Computed values

| Formula | Symmetry | Theory | E_f [eV/atom] |
|---|---|---|---|
| BaGa(PO4)2 | P-3, trigonal | r²SCAN | -2.5 |